{"formula": "TiTaW2", "sg": "P-3m1", "case": "Hf substituting for Ti (next to 6 Ta and 8 W), 11.1% Hf", "xc": "DFT-r2SCAN", "lattice constant a [Å]": 4.550, "lattice constant c [Å]": 11.13, "mean distance from the doped site to its 14 nearest neighbours [Å]": 2.996, "change in volume per atom [%]": 0.759}